First-principles data

Crystal & Symmetry & System & experimental value & Functional & Remark & Result \\
\hline
Sr$_{3}$Zn$_{3}$Al$_{8}$ & #71 & - & - & r2SCAN meta-GGA & - & occupation n_3d per Zn atom 10; occupied Zn 3d band center relative to the Fermi level -7.63 eV; occupation n_3p per Al atom 2.6; occupied Al 3p band center relative to the Fermi level -2.81 eV \\
glassy HfSiO (atomic ratio Hf:Si:O = 16.7:16.7:66.7) & - & Te dopant on a Hf site (Te$_{Hf}$), avg. over sites & - & HSE06 hybrid DFT & this method missed its lab check; a learned potential made the glass; often inside a band & unrelaxed charge transition level from E$_{VBM}$, +1 → +2 in the +1 geometry -0.43 eV; vertical CTL (+1 → +2) depth from the CBM 6.37 eV; unrelaxed charge transition level from E$_{VBM}$, 0 → +1 in the 0 geometry -0.17 eV; vertical CTL (0 → +1) depth from the CBM 6.09 eV \\
Rb2Sc3F11 & P21/m & - & - & r2SCAN meta-GGA & - & occupation n_4p per Rb atom 6.0; DOS-weighted average of E − E$_{VBM}$ over occupied Rb 4p states -6.72 eV; occupation n_3d per Sc atom 1.0; DOS-weighted average of E − E$_{VBM}$ over occupied Sc 3d states -2.42 eV; occupation n_2p per F atom 5.6; DOS-weighted average of E − E$_{VBM}$ over occupied F 2p states -1.61 eV \\
α-quartz-type gallium(III) arsenate & - & Er dopant on a Ga site (Er$_{Ga}$), at the allowed chemical potentials that minimize its formation energy & - & r²SCAN with HSE06 band edges & - & E$_{form}$ at the VBM (q = +1) 0.46 eV; E$_{form}$ at the VBM (q = 0) 1.74 eV \\
C$_{26}$H$_{36}$NiO$_{4}$P$_{2}$ & #2 & - & - & r²SCAN+rVV10 shifted to the HSE06 gap & - & refractive index at 589 nm for light polarized at 37° to b 1.62; RI at 589 nm (4° from the c axis) 1.82; refractive index at 589 nm in a direction 19° from the a axis 1.87 \\
rock-salt cadmium monosulfide & - & - & CdS (P63mc): cohesive energy = 538 kJ/mol, or 2.79 eV per atom (heats of formation); CdS (wurtzite, zincblende): density = 4.82 g/cm³ (300 K) & r2SCAN meta-GGA & - & ρ 5.92 g/cm3; ΔE vs. competing phases 80 meV/atom; energy of cohesion 2.74 eV per atom \\
SrTh2H6 & P-3m1 & - & - & r2SCAN meta-GGA & - & ρ 7.17 g/cm3; ΔE vs. competing phases -5 meV/atom; energy of cohesion 3.68 eV per atom; Fermi-level density of states 0.22 per eV per atom \\
C40 TaSi2 & P6222 & (10-10) surface, ending in half a plane of Ta over 2 Si & - & r2SCAN meta-GGA & - & mean of the two principal surface stresses (tension positive) 1.0 N/m \\